DFT results

With r2SCAN + SOC, we obtain for p-type conduction in lithium tantalate (#2) a 600 K Seebeck coefficient when doped to 1e+18 carriers per cubic centimeter of 790 uV/K, a 600 K Seebeck coefficient when doped to 1e+19 carriers per cubic centimeter of 591 uV/K, a 600 K Seebeck coefficient when doped to 1e+20 carriers per cubic centimeter of 393 uV/K and a 600 K Seebeck coefficient when doped to 1e+21 carriers per cubic centimeter of 200 uV/K.

With HSE06 + SOC, we obtain for conduction electrons in TaTiScO₆ (#102) a 600 K Seebeck coefficient when doped to 1e+18 carriers per cubic centimeter of -752 uV/K, a 600 K Seebeck coefficient when doped to 1e+19 carriers per cubic centimeter of -553 uV/K, a 600 K Seebeck coefficient when doped to 1e+20 carriers per cubic centimeter of -356 uV/K and a 600 K Seebeck coefficient when doped to 1e+21 carriers per cubic centimeter of -163 uV/K.